{"compound": "Cr3N", "space_group": "No. 182", "method": "DFT-r2SCAN", "cell volume V (8 atoms) [Å³]": 80.02}
{"compound": "zinc metagermanate", "space_group": "No. 1", "method": "DFT-r2SCAN", "volume of the conventional unit cell (20 atoms) [Å³]": 190.8}
{"compound": "Zr4SiC2", "space_group": "No. 63", "method": "r2SCAN+rVV10", "unit cell volume (28 atoms) [Å³]": 450.5}
{"compound": "YbCl2", "space_group": "Pbca", "method": "B3LYP", "unit cell volume [Å³]": 653.3, "number of atoms in the cell": 24}
{"compound": "BaSrLu2Se6", "space_group": "Cm", "method": "DFT-PBEsol", "unit-cell volume [Å³]": 597.9, "number of formula units Z": 2, "volume per atom [Å³]": 29.90}
{"compound": "Mg2Pd5Ag", "space_group": "No. 139", "method": "DFT-r2SCAN", "conventional cell volume [Å³]": 248.0, "number of formula units Z": 2}
{"compound": "WZnAl2", "space_group": "No. 139", "method": "r2SCAN+rVV10", "cell volume V (8 atoms) [Å³]": 115.9, "volume per atom [Å³]": 14.49}
{"compound": "Ru2PtAl3", "space_group": "P4/mmm", "method": "WC", "cell volume (Z = 1) [Å³]": 81.52}
{"compound": "HfZrSeTe5", "space_group": "No. 6", "method": "r2SCAN+D3(BJ)", "unit cell volume [Å³]": 227.7, "number of formula units Z": 1}
{"compound": "Heusler TiCo2Al", "space_group": "Fm-3m", "method": "MACE-MPA-0 (machine-learned potential)", "unit cell volume (Z = 4) [Å³]": 198.1}
{"compound": "B2 IrAl", "space_group": "Pm-3m", "method": "AM05", "unit cell volume [Å³]": 26.63, "number of formula units Z": 1, "volume per atom [Å³]": 13.32}
{"compound": "Ti16Ru15Te", "space_group": "No. 225", "method": "DFT-r2SCAN", "volume of the conventional unit cell [Å³]": 1879, "number of atoms in the cell": 128}